DFT results

| compound | symmetry | case | theory | remark | result | lab value |
|---|---|---|---|---|---|---|
| monoclinic Zr2FeNi6(011) | C2/m | - | r2SCAN | - | specific surface energy 2.41 J/m² | - |
| tetragonal Pb2ZrTiO6 | I4mm | neutral zirconium-site vacancy, Zr-rich | r2SCAN | - | unrelaxed formation energy E_f 17.60 eV; variation of the total magnetic moment 2 Bohr magnetons | - |
| orthorhombic Ag2HgSiS4 | Pmn21 | - | r2SCAN | - | density-of-states mass of conduction electrons 0.21 m₀; effective conduction band density of states (300 K) 2.4e+18 cm^-3; energy separation between the two lowest conduction bands 0.79 eV; hole effective mass m_h* 0.99 m₀; m*_DOS,h 1.1 m₀; N_v at 300 K 2.9e+19 cm^-3 | - |
| monoclinic Cu3TiO4 | P21/c | - | HSE06 | - | electronic part of the relative permittivity (ε_el) 5.98; refractive index n 2.45; Δn 0.272; reflectance R (hν < E_g) 0.176; electronic polarizability volume 13.6 Å³ per formula unit | - |
| HfZrSi2O8 | I-4 | -2.4% biaxial strain in the (001) plane | PBEsol | - | theoretical bandgap 4.47 eV | - |
| tetragonal Fe6CoIr | P4/mmm | - | r2SCAN | - | (ρλ)_max (worst transport axis) 13.2 ×10⁻¹⁶ Ω m²; spin polarization P of the electric current 45 % | - |
| tetragonal Sr2RhAg | P4/mmm | - | r2SCAN | - | EFG V_zz (Sr) -0.88 ×10²¹ V/m²; electric field gradient asymmetry η at the strontium nucleus 0.00; magnitude of e²qQ/h at the Sr site 6.48 MHz; highest pure quadrupole resonance frequency of strontium 1.08 MHz; EFG V_zz (Rh) 3.07 ×10²¹ V/m²; electric field gradient asymmetry η at the rhodium nucleus 0.00 | - |
| tetragonal Pb2SnMg2Se5 | I4mm | - | PET-OMat-S (machine-learned potential) | - | lowest zone-center optical phonon frequency (negative if imaginary) -66.09 cm-1 | - |
| cubic CuBC4N4 | P-43m | +1.2% biaxial strain in the (111) plane | HSE06+BSE | - | exciton binding energy (lowest direct state) 1.566 eV; E_X (lowest bright state) 3.461 eV; refractive index at 589 nm including excitonic effects 1.960 | - |
| rhombohedral TaNbC2 | R-3m | wavelength: 555, thickness: 200 | PBEsol, for the best-conducting or the mean polarisation | above a zero of ε1 at 2.41 eV that is too damped to count | energy of the lowest-lying plasmon mode for the most conducting or the mean polarization 10.37 eV | - |
| rhombohedral CdZn3S2Te2 | R3m | - | r2SCAN | - | a 4.131 Å; cell parameter along the c axis 41.14 Å; density 5.146 g/cm3; mean distance to the closest neighbouring atom 2.466 Å | - |
| monoclinic MgAg4 | C2/m | - | r2SCAN | - | width of the hyperbolic frequency range 0.00 eV; average interband ε₂ between 800 and 2500 nm 17 | - |
| monoclinic Er(OH)2Cl | P21/m | - | r2SCAN+rVV10 | - | m_h* (7° from a) 0.72 m₀; valence-band hole effective mass at an angle of 7° to the reciprocal axis c* 3.5 m₀; b-axis hole mass m_h,b 3.9 m₀ | - |
| orthorhombic BaGdCuSe3 | Cmcm | - | r2SCAN+rVV10 | - | average gadolinium spin moment with its induced spin polarisation included 7 Bohr magnetons | - |
| rutile-type IrO2 | - | - | r2SCAN | - | formation energy from the elements -0.95 eV/atom | formation enthalpy = -242.7 kJ/mol (298.15 K) |
| orthorhombic CoP | Pnma | - | PBE0 | - | formation energy from the elements -0.36 eV/atom | formation enthalpy = -125.5 kJ/mol (rhomb, 298 K) |
| monoclinic Rb2Ni(SO4)2·6H2O | P21/c | - | r2SCAN+U | - | effective hole mass m_h parallel to [10−1] 4.5 m₀; m_h* at 23° from [101] 7.7 m₀ | - |
| Sr2InO3F | P4/nmm | - | r2SCAN | - | elastic stiffness C11 147 GPa; elastic stiffness C12 88.1 GPa; elastic stiffness C13 69.1 GPa; elastic stiffness C33 163 GPa; elastic stiffness C44 28.4 GPa; elastic stiffness C66 51.0 GPa | - |
| monoclinic LaOsGeSi | P21/m | - | r2SCAN | - | mean Bader effective charge Q_B of La 1.51 e; mean Bader effective charge Q_B of Os -1.57 e; mean Bader effective charge Q_B of Ge -0.69 e; mean Bader effective charge Q_B of Si 0.75 e | - |
| cubic Y2AgSi | Fm-3m | - | LDA+SOC | - | near-Fermi-level density of states (DOS, window half-width ≈ 0.2 eV) 0.874 states/eV per atom; Fermi velocity averaged over the Fermi surface 2.598 10⁵ m/s | - |
| Ti6RhSe2 | P-62m | - | r2SCAN | - | volume 16.1 A^3/atom | - |
| tetragonal CaTaNbIr2 | I-4m2 | - | r2SCAN | - | unscreened intraband plasma energy 3.67 eV; lowest plasmon excitation energy 14.48 eV; solar absorptivity of the opaque material 51 %; visible light transmittance of a 10 nm film 33 %; width of the hyperbolic frequency range 0.00 eV; average interband ε₂ between 800 and 2500 nm 28 | - |
| triclinic C14H11ClN2O | P-1 | - | HSE06 | - | theoretical E_g^dir 4.04 eV; theoretical band gap including spin-orbit coupling 4.02 eV | - |
| Ti5Al2C2N | R-3m | - | r2SCAN | - | mean Bader effective charge Q_B of Ti 1.49 e; mean Bader effective charge Q_B of Al -0.83 e; mean Bader effective charge Q_B of C -1.94 e; mean Bader effective charge Q_B of N -1.91 e | - |